Computed values

| Crystal | Symmetry | Theory | Remark | Result |
|---|---|---|---|---|
| cubic Laves phase Fe2Lu | - | rVV10 | - | cell volume V (Z = 8) 365.3 Å³ |
| Ga2ZnCu3 | #123 | GGA-PBEsol | - | conventional cell volume (Z = 1) 77.47 Å³ |
| Cu6ZrHf | #25 | r²SCAN | - | volume of the conventional unit cell 112.2 Å³; number of formula units Z 1 |
| IrTaTi2 | #131 | BEEF-vdW | - | conventional cell volume (8 atoms) 130.5 Å³ |
| ilmenite-type MgSnO3 | R-3 | r²SCAN | - | unit cell volume (hexagonal axes) 338.6 Å³; number of formula units Z 6 |
| MnAgTl2Cl5 | #36 | r2SCAN+U+rVV10 | - | cell volume (36 atoms) 917.3 Å³ |
| AlGa4BeIr6 | #4 | r²SCAN | - | unit cell volume 332.2 Å³; number of atoms in the cell 24 |
| La4Pt2Au | C2/c | r²SCAN | - | cell volume 802.8 Å³; number of formula units Z 4 |
| Lu2Ge2O5 | #164 | SevenNet-l3i5 (machine-learned potential) | doubtful: it relaxed to a cell whose proportions differ from the given one's by over 8% | unit-cell volume 128.8 Å³; number of atoms in the cell 9; volume per atom 14.31 Å³ |
| AgTl4K3Cl8 | #166 | r2SCAN+rVV10 | - | volume of the conventional unit cell (hexagonal axes, 48 atoms) 1424 Å³ |
| Zr3P | #82 | r²SCAN | - | cell volume 634.9 Å³; number of atoms in the cell 32 |
| BePd6Ca2 | #225 | r²SCAN | - | cell volume V 590.4 Å³; number of formula units Z 4; volume per atom 16.40 Å³ |
| TiV3NiZn | I4/mmm | r²SCAN | - | conventional cell volume (Z = 4) 319.6 Å³ |
| InTaSeCl4 | #5 | GGA-PBEsol | - | conventional cell volume 378.8 Å³; number of atoms in the cell 14 |
| GaCd2NaSe4 | #31 | HSE | - | cell volume V 451.9 Å³; number of formula units Z 2; volume per atom 28.25 Å³ |
| Heusler Co2FeGe | Fm-3m | HSE06+D3 | - | cell volume V 180.2 Å³; number of formula units Z 4 |
| BiSnAg4 | #123 | HSE | - | unit-cell volume (6 atoms) 126.7 Å³ |
| CsInI2 | Fm-3m | r2SCAN+rVV10 | - | volume of the conventional unit cell (Z = 4) 661.1 Å³ |
| CaGeBr | #166 | r2SCAN+rVV10 | - | unit cell volume (hexagonal axes, 18 atoms) 485.5 Å³ |
| ZnNa2S2 | #72 | r²SCAN | - | cell volume 417.0 Å³; number of atoms in the cell 20 |
| Mn7Se8 | C2/m | r²SCAN | - | volume of the unit cell 607.2 Å³; number of atoms in the cell 30; volume per atom 20.24 Å³ |
| TaSrP2Cl | #46 | GGA-PBEsol | - | cell volume (20 atoms) 455.1 Å³ |
| CsCl-type LiPd | Pm-3m | WC | - | unit cell volume (Z = 1) 25.56 Å³; volume per atom 12.78 Å³ |
| TiZnBi | I4/mmm | GGA-PBEsol | - | unit cell volume (12 atoms) 237.7 Å³ |
| ordered CdSe0.5Te0.5 | #122 | HSE | - | volume of the unit cell (16 atoms) 512.3 Å³ |
| Al2GaNiPd2Hf3 | #38 | GGA-PBEsol | - | unit-cell volume 294.4 Å³; number of atoms in the cell 18; volume per atom 16.36 Å³ |
| Zn3Pd3Mg5Y | #44 | PET-OMat-S (machine-learned potential) | - | conventional cell volume (Z = 2) 430.5 Å³ |
| PtTaHf2S8 | #156 | rVV10 | - | volume of the unit cell 254.8 Å³; number of atoms in the cell 12; volume per atom 21.23 Å³ |
| ThNH | #166 | r2SCAN+rVV10 | - | unit cell volume (hexagonal axes, Z = 6) 271.6 Å³ |
| AgAu3 | #139 | r2SCAN+D3(BJ) | - | volume of the conventional unit cell (8 atoms) 136.9 Å³; volume per atom 17.12 Å³ |
| In8RhP7F48 | #1 | r²SCAN | - | unit-cell volume (Z = 1) 958.1 Å³ |
| NaPd2GaSe4 | P4/nmm | HSE | - | cell volume (16 atoms) 360.0 Å³ |